Calculations on orthorhombic Ti6IrN4 (space group Cmcm) with r2SCAN yield a Drude plasma energy ħΩ_p of 3.22 eV, a r.m.s. Fermi speed of 2.97 ×10⁵ m/s, a ρ·λ of 15.4 ×10⁻¹⁶ Ω m², a smallest intraband plasma frequency of 2.71 eV, a largest principal value of ω_p of 3.70 eV and a ρλ product along the best axis of 12.6 ×10⁻¹⁶ Ω m².

Calculations on orthorhombic Sc3SiS2 (space group Immm) ((001) biaxial strain, ε = +1%) with r2SCAN+D3(BJ) yield a N(E) within ~0.2 eV of E_F of 0.290 states/eV per atom, an energy difference ΔE with respect to the unstrained lattice of 2.338 meV per atom and a ⟨σ_∥⟩ (tension positive) of 1.997 GPa.

With r2SCAN, we obtain for the (100) facet of monoclinic Y2Mo2C3 (space group C2/m) (C termination above Y and, on the other side, Y termination above Mo) an average surface energy of the two slab faces of 2.39 J m⁻² and an azimuthally averaged mean surface stress (tensile > 0) of 0.0 N/m.

With HSE06, we obtain for orthorhombic C12H14Cl2N2 (space group Pnnm) a calculated energy band gap of 2.92 eV.

With r2SCAN+rVV10, we obtain for monoclinic C16H12N2O5Zn (space group P2_1) a distance to the convex hull of 189 meV per atom, a crystal binding energy relative to isolated atoms of 5.24 eV per atom and a density of 1.79 g cm⁻³.

With r2SCAN, we obtain for monoclinic CsIBr6 (space group C2/m) a r2SCAN-calculated gap in the absence of spin-orbit effects of 1.21 eV.

With r2SCAN+rVV10, we obtain for trigonal manganese disulfide (space group P-3m1) (calculated at 600 K) an ω at 50% κ_ph accumulation of 104 cm-1 and an ω at 90% κ_ph accumulation of 173 cm-1.

With r2SCAN, we obtain for tetragonal Ba2Au2Al6Si3 (space group I4mm) a formation energy per atom of -0.44 eV per atom.

With HSE06 with spin–orbit coupling, we obtain for hole carriers in double perovskite barium magnesium tungstate a Seebeck coefficient α for a doping density of 1e+18/cm³ at 900 K of 858 μV K⁻¹, a Seebeck coefficient α for a doping density of 1e+19/cm³ at 900 K of 660 μV K⁻¹, a Seebeck coefficient α for a doping density of 1e+20/cm³ at 900 K of 462 μV K⁻¹ and a Seebeck coefficient α for a doping density of 1e+21/cm³ at 900 K of 264 μV K⁻¹.

Calculations on monoclinic indium oxide (space group C2/m) (at a pressure of 5 GPa) with PBEsol yield an electron band mass of 0.13 m₀. In experiments on In2O3 (cubic, Ia-3) at ambient pressure, the electron mass is 0.3 m_e.

With r2SCAN+U, we obtain for orthorhombic MgTiVO4 (space group Imma) a formation energy per atom of -2.85 eV per atom.

Calculations on the (001) facet of triclinic silver pyrosulfate (space group P-1) (O termination above Ag, from the bulk band edges) with r2SCAN yield an E_vac − E_CBM of 3.71 eV.

Calculations on orthorhombic ordered K0.5Na0.5TaO3 (space group Amm2) with PBEsol yield a maximum first-shell O–neighbour separation r_max of 2.001 Å.

With r2SCAN+U, we obtain for triclinic MgMo2O2(PO4)2 (space group P1) a hole effective mass along [011] of 0.70 m₀ and an effective mass of holes at an angle of 26° to [1−11] of 38 m₀.

Calculations on a-Mg0.6Y0.4O1.2 deposited on GaN with dielectric-dependent PBE0 (remark: a learned potential made the glass) yield a calculated band-gap energy of the gate insulator of 5.74 eV.

Calculations on monoclinic scandium aluminate (space group P2_1/m) ((100) biaxial strain, ε = -1.5%) with r2SCAN yield a minimum optical phonon frequency ω_min at the Γ point (imaginary modes negative) of 121.7 cm-1, a mean clamped-ion dielectric constant of 3.318 and an isotropically averaged refractive index n(λ → ∞) of 1.822.